{"compound": "rhombohedral Zr3Ru4Sn", "space_group": "R-3m", "method": "r²SCAN", "K0 [GPa]": 200}